First-principles data

CaY₂Rh₃ intermetallic in P4/mmm | r2SCAN | perceptual lightness L*: 74 | CIELAB a*: 3 | yellowness (b*): 14 | C* value in CIELAB color space: 14
Ba₃Zn₄Al₄ intermetallic in I-43m | r2SCAN | perceptual lightness L*: 79 | CIELAB a*: -2 | yellowness (b*): -1 | C* value in CIELAB color space: 2
calcium zinc germanide (CaZn₁₁Ge) in C2/m | r2SCAN | perceptual lightness L*: 90 | CIELAB a*: 0.00 | yellowness (b*): 1 | C* value in CIELAB color space: 1
niobium zinc germanide (Nb₄ZnGe) in P4/mcc | r2SCAN | perceptual lightness L*: 80 | CIELAB a*: 0.00 | yellowness (b*): 3 | C* value in CIELAB color space: 3
perovskite SrPdH₃ | r2SCAN | perceptual lightness L*: 65 | CIELAB a*: 53 | yellowness (b*): 36 | C* value in CIELAB color space: 64
Ti₅C₄O in Immm | r2SCAN | perceptual lightness L*: 67 | CIELAB a*: -1 | yellowness (b*): -7 | C* value in CIELAB color space: 7
Ba4PtSi3 in Pmm2 | r2SCAN | perceptual lightness L*: 70 | CIELAB a*: 2 | yellowness (b*): -1 | C* value in CIELAB color space: 2
TiCoPdSn in F-43m | r2SCAN | perceptual lightness L*: 71 | CIELAB a*: 4 | yellowness (b*): 0.00 | C* value in CIELAB color space: 4
YNbC2 in Pnma | r2SCAN | perceptual lightness L*: 72 | CIELAB a*: 1 | yellowness (b*): 4 | C* value in CIELAB color space: 4
CaIrZn intermetallic in C2/m | r2SCAN | perceptual lightness L*: 77 | CIELAB a*: -2 | yellowness (b*): 1 | C* value in CIELAB color space: 2
Ca₅ZnPb₃ intermetallic in P6₃/mcm | r2SCAN | perceptual lightness L*: 78 | CIELAB a*: -1 | yellowness (b*): -1 | C* value in CIELAB color space: 1
ThCr2Si2-type YIr₂Si₂ | r2SCAN | perceptual lightness L*: 74 | CIELAB a*: 4 | yellowness (b*): 4 | C* value in CIELAB color space: 6
Sr2Ru2GeSi in P4mm | r2SCAN | perceptual lightness L*: 68 | CIELAB a*: 1 | yellowness (b*): 2 | C* value in CIELAB color space: 2
Zr₂SiAs₃ in P-4m2 | r2SCAN | perceptual lightness L*: 75 | CIELAB a*: -1 | yellowness (b*): -2 | C* value in CIELAB color space: 2
Mg₄RhPt₃ intermetallic in P4/mmm | r2SCAN | perceptual lightness L*: 85 | CIELAB a*: 3 | yellowness (b*): 5 | C* value in CIELAB color space: 6
barium calcium aluminum silicide (Ba₂Ca₃Al₅Si₅) in P-6m2 | r2SCAN | perceptual lightness L*: 69 | CIELAB a*: -5 | yellowness (b*): 3 | C* value in CIELAB color space: 5
Ni2PtSn in P4/mmm | r2SCAN | perceptual lightness L*: 85 | CIELAB a*: -2 | yellowness (b*): 11 | C* value in CIELAB color space: 12
ScZr₂Rh intermetallic in P4mm | r2SCAN | perceptual lightness L*: 79 | CIELAB a*: 1 | yellowness (b*): 5 | C* value in CIELAB color space: 5
La₂PdCu₅ intermetallic in Cmcm | r2SCAN | perceptual lightness L*: 76 | CIELAB a*: 6 | yellowness (b*): 1 | C* value in CIELAB color space: 7
Nb5W4Mn in P4/mmm | r2SCAN | perceptual lightness L*: 80 | CIELAB a*: 2 | yellowness (b*): 2 | C* value in CIELAB color space: 2
Sr₂AgAu₃Zn₄ intermetallic in P-4m2 | r2SCAN | perceptual lightness L*: 88 | CIELAB a*: -1 | yellowness (b*): 2 | C* value in CIELAB color space: 2
Zr3Mn2Fe in P4/mmm | r2SCAN | perceptual lightness L*: 73 | CIELAB a*: 2 | yellowness (b*): 0.00 | C* value in CIELAB color space: 2
Sc₂Pd₂Bi intermetallic in P4/mbm | r2SCAN | perceptual lightness L*: 81 | CIELAB a*: 0.00 | yellowness (b*): 3 | C* value in CIELAB color space: 3
yttrium scandium hafnium phosphide (YSc₂HfP₄) in P2/m | r2SCAN | perceptual lightness L*: 68 | CIELAB a*: -3 | yellowness (b*): -2 | C* value in CIELAB color space: 4
Ca2Ru2Si2B in C2/m | r2SCAN | perceptual lightness L*: 71 | CIELAB a*: 5 | yellowness (b*): -3 | C* value in CIELAB color space: 6
calcium aluminum germanide (Ca₃Al₂Ge₂) in C2/m | r2SCAN | perceptual lightness L*: 72 | CIELAB a*: 2 | yellowness (b*): -2 | C* value in CIELAB color space: 3
La₂Pd₄InGa₃ intermetallic in P-4m2 | r2SCAN | perceptual lightness L*: 82 | CIELAB a*: -2 | yellowness (b*): 19 | C* value in CIELAB color space: 19
La2ScIr4Sb3 in P-4m2 | r2SCAN | perceptual lightness L*: 72 | CIELAB a*: -2 | yellowness (b*): -3 | C* value in CIELAB color space: 3
La₃Rh₇Cu₂ intermetallic in R-3m | r2SCAN | perceptual lightness L*: 82 | CIELAB a*: 1 | yellowness (b*): 3 | C* value in CIELAB color space: 3
Sr₂Mg₃Ag₂ intermetallic in C2/m | r2SCAN | perceptual lightness L*: 87 | CIELAB a*: 0.00 | yellowness (b*): 2 | C* value in CIELAB color space: 2
Ta₃Nb₂Ir intermetallic in Cmmm | r2SCAN | perceptual lightness L*: 81 | CIELAB a*: 1 | yellowness (b*): 3 | C* value in CIELAB color space: 4
MgZr3C in Cmcm | r2SCAN | perceptual lightness L*: 71 | CIELAB a*: 7 | yellowness (b*): 1 | C* value in CIELAB color space: 7